monoclinic HfO2 [P2_1/c, monoclinic], Zr–vacancy complex (Zr_Hf–V_Hf) by DFT-HSE06 (remark: Zr_Hf–v_Hf(-4) may not be converged) → net spin moment at charge -4 0 μB
alpha-quartz SiO2 [P3221], Ga on Si's site next to P on Si's site by DFT-HSE06 → net spin moment at charge +1 1 μB, net spin moment at charge 0 0 μB
ordered Hf0.5Zr0.5O2 [Pc, monoclinic], Al–W complex (Al_Hf–W_Hf), ordered alloy by DFT-HSE06 (remark: some electrons of Al_Hf–W_Hf(-5) may be the host's own; Al_Hf–W_Hf(-5) may not be converged) → net spin moment at charge -5 0 μB
α-Al2O3 [R-3c], Hf on Al's site next to N on O's site by DFT-HSE06 → net spin moment at charge +2 0 μB, net spin moment at charge +1 1 μB, net spin moment at charge 0 0 μB, net spin moment at charge -1 1 μB, net spin moment at charge -2 0 μB
4H-SiC [P6_3mc, hexagonal], Al–vacancy complex (Al_Si–V_Si) by DFT-HSE06 (remark: Al_Si–v_Si(-1) can rearrange into a lower defect; Al_Si–v_Si can rearrange into a lower defect; another spin is within 0.1 eV) → net spin moment at charge -1 2 μB
zinc-blende GaAs [F-43m], Ga on As's site next to Zn on Ga's site by DFT-HSE06 → net spin moment at charge 0 1 μB, net spin moment at charge -1 0 μB, net spin moment at charge -2 1 μB
C [Fd-3m], Si on C's site next to interstitial H by DFT-HSE06 → net spin moment at charge +1 0 μB, net spin moment at charge -1 0 μB